Simulation summary

Crystal  Symmetry  Functional  Principal component of the electric field gradient at the tellurium site [×10²¹ V/m²]  η_Q(Te)  Principal component of the electric field gradient at the selenium site [×10²¹ V/m²]  η_Q(Se)
La4P2TeSe  No. 10  r²SCAN+rVV10  0.65  0.48  -0.50  0.41